1. NdCuW2O8 (P-1), (001) surface, ending in half a plane of Cu over O, from the bulk band edges: r²SCAN (remark: 4f levels left out) surface EA 4.77 eV
2. SrSnO3 (Imma), (011) surface, ending in O over Sn, from the bulk band edges: HSE06 surface EA 5.07 eV
3. hexagonal AlK3Cs6Sb4 (P63/mmc), (10-12)-oriented surface, half a layer of Cs termination above Sb, 2 K, Cs, 2 Cs, K, Al, 2 Cs, 2 Sb and 2 Sb, from the bulk band edges: r2SCAN+rVV10 surface EA 1.11 eV
4. KPrS2 (R-3m), (0001) surface, ending in half a plane of K over S, from the bulk band edges: HSE06 (remark: 4f levels left out) surface EA -0.20 eV
5. trigonal WPdSrO6 (P312), (11-22)-oriented surface, half a layer of O termination above O, half a layer of O and SrPdW, from the bulk band edges: r²SCAN surface EA 5.21 eV
6. ottemannite Sn2S3 (Pnma), (001)-oriented surface, S termination above Sn, from the bulk band edges: r2SCAN+rVV10 surface EA 4.60 eV [measured: Sn2S3 (Pnma): surface electron affinity = 3.56 eV (single crystal, 300 K, XPS and IPES)]
7. CuSb6O8(SO4)2 (P-1), (01-1) surface, ending in O over OS, from the bulk band edges: HSE06 surface EA 4.82 eV
8. rhombohedral CoAgF3 (R-3c), (11-20)-oriented surface, 2 F termination above F, from the bulk band edges: r2SCAN+U surface EA 4.48 eV
9. IrAsTe (P21/c), (010) surface, 12.3 Å film: LDA surface EA 4.85 eV
10. monoclinic ZnLa2O4 (C2/m), (001)-oriented surface, O termination above La, from the bulk band edges: HSE06 surface EA 1.76 eV
11. ZnInAlO4 (Cmcm), (010) surface, ending in 2 O over Zn, from the bulk band edges: r²SCAN surface EA 5.61 eV
12. Cu2HgSiTe2Se2 (C2), (001) surface, ending in half a plane of Hg over Te, from the bulk band edges: r2SCAN+rVV10 surface EA 4.41 eV